DFT results

Nb2PdSi2 (P4/mbm), (101) surface, 12.7 Å film by HISS -> density of states within about 0.2 eV of the Fermi level 0.398 states/eV per atom
PtNiAl<sub>2</sub>, thin (110)-oriented layer, about 8 Å thick, with gallium in place of the outermost aluminum by r2SCAN meta-GGA (remark: doubtful) -> density of states within about 0.2 eV of the Fermi level 0.471 states/eV per atom
Ti<sub>2</sub>Ga<sub>5</sub>(1 0 0) surface (P4/mbm), slab thickness = 4.5 Å by PBEsol+D3(BJ)+SOC -> density of states within about 0.2 eV of the Fermi level 1.231 states/eV per atom
CuPAsN (I2<sub>1</sub>2<sub>1</sub>2<sub>1</sub>) by r2SCAN meta-GGA -> density of states within about 0.2 eV of the Fermi level 0.041 states/eV per atom